Formula; Symmetry; Method; Result
O3-sodium cobalt oxide; R-3m, No. 166; r2SCAN+U; "unit cell volume (hexagonal axes) 111.6 Å³; number of atoms in the cell 12"
Ca2MnNiSi2; P4/nmm, No. 129; DFT (r2SCAN); "unit cell volume 234.1 Å³; number of atoms in the cell 12"
Be32NiTe32; R3m, No. 160; DFT (r2SCAN); "unit cell volume (hexagonal axes) 4364 Å³; number of formula units Z 3; volume per atom 22.38 Å³"
CaH4O2BrCl; Imm2; hybrid DFT (HSE06); unit cell volume (Z = 2) 328.7 Å³